{"formula": "K3DyF6", "sg": "P-62m", "xc": "DFT-r2SCAN", "shear modulus of elasticity [GPa]": 7, "Young's modulus [GPa]": 19}
{"formula": "SnGeBi2Te5", "sg": "R3m", "xc": "rVV10", "lowest zone-center optical phonon frequency (negative if imaginary) [cm^-1]": 22.26}
{"formula": "Ca3Ni7SiGe", "sg": "R-3m", "case": "R-3m chemical order, 0% hetero-pairs", "xc": "DFT-PBEsol", "electronic density of states near the Fermi level (within about 0.4 eV) [states/eV per atom]": 0.588, "energy per atom referenced to the R3m atomic arrangement [meV atom⁻¹]": -3.087}
{"formula": "Ta2Nb2CN3", "sg": "Cm", "xc": "DFT-PBEsol", "formation energy per atom [eV per atom]": -1.16}